- InMnSi (space group Pmmm, no. 47): DFT-HSE06 volume of the conventional unit cell (6 atoms) 120.7 Å³
- Ti7NbC8 (space group Fm-3m): DFT-r2SCAN volume of the conventional unit cell (Z = 4) 657.9 Å³
- Y6RhSe5 (space group C2/m): DFT-r2SCAN volume of the conventional unit cell (Z = 2) 585.1 Å³
- AsCd$_{4}$ClSe$_{2}$ (space group Pm, no. 6): r²SCAN+rVV10 volume of the conventional unit cell (8 atoms) 229.0 Å³
- sulvanite Cu3VS4 (space group P-43m): optB88-vdW volume of the conventional unit cell (8 atoms) 157.6 Å³
- Mn$_{3}$P$_{4}$RuTi (space group P2$_{1}$/m, no. 11): r²SCAN+rVV10 volume of the conventional unit cell (18 atoms) 245.0 Å³
- PdSc$_{2}$Zr (space group P4/mmm, no. 123): DFT-PBEsol volume of the conventional unit cell 79.92 Å³, number of formula units Z 1
- ordered AlTeBr$_{0.25}$Cl$_{0.25}$I$_{0.5}$ (space group P1, no. 1): rVV10 volume of the conventional unit cell 421.3 Å³, number of atoms in the cell 12
- wurtzite InN (space group P63mc): DFT-PBE volume of the conventional unit cell 66.08 Å³, number of formula units Z 2
- ordered Sn$_{0.375}$Si$_{0.625}$ (space group R3m, no. 160): PET-MAD-S 1.6 (machine-learned potential) volume of the conventional unit cell (hexagonal axes) 609.3 Å³, number of atoms in the cell 24, volume per atom 25.39 Å³
- CaTe2 (space group I4/mcm): DFT-PBEsol volume of the conventional unit cell 360.4 Å³, number of atoms in the cell 12
- LaBiAl2O6 (space group P4/mmm): MACE-MPA-0 (machine-learned potential) volume of the conventional unit cell (Z = 1) 110.8 Å³, volume per atom 11.08 Å³
- HfO$_{2}$ (space group Pa$\bar{3}$, no. 205): PET-OMAD-S (machine-learned potential) volume of the conventional unit cell (Z = 4) 135.0 Å³
- BaGeWO6 (space group P-31c): DFT-r2SCAN volume of the conventional unit cell 261.9 Å³, number of formula units Z 2
- AgBiF$_{6}$Rb$_{2}$ (space group Fm$\bar{3}$m, no. 225): PET-MAD-S 1.6 (machine-learned potential) volume of the conventional unit cell (40 atoms) 791.9 Å³
- K2NiF4-type HfO$_{4}$Sr$_{2}$: PET-OMat-S (machine-learned potential) volume of the conventional unit cell 217.0 Å³, number of atoms in the cell 14
- Sc2CoRuC4 (space group P-4m2): SevenNet-0 (machine-learned potential) volume of the conventional unit cell (Z = 1) 87.85 Å³
- ordered Y$_{3}$Sc$_{0.5}$Ga$_{0.5}$N$_{4}$ (space group R$\bar{3}$m, no. 166): DFT-PBEsol volume of the conventional unit cell (hexagonal axes, 48 atoms) 637.5 Å³
- Ag$_{2}$GaSnSr (space group Imm2, no. 44): DFT-PBEsol volume of the conventional unit cell (10 atoms) 227.2 Å³
- Pt: SevenNet-0 (machine-learned potential) volume of the conventional unit cell 63.00 Å³, number of atoms in the cell 4
- RbBaInP2 (space group P-4m2): DFT-PBE volume of the conventional unit cell (Z = 1) 203.7 Å³
- BaO$_{3}$Ti (space group P6$_{3}$/mmc, no. 194): DFT-r2SCAN volume of the conventional unit cell 146.7 Å³, number of atoms in the cell 10
- ordered HgSe$_{0.5}$Te$_{0.5}$ (space group R3m, no. 160): DFT-r2SCAN volume of the conventional unit cell (hexagonal axes, 12 atoms) 390.0 Å³
- Al$_{6}$Co$_{5}$Pt (space group Cmmm, no. 65): PET-OMat-S (machine-learned potential) volume of the conventional unit cell 292.0 Å³, number of formula units Z 2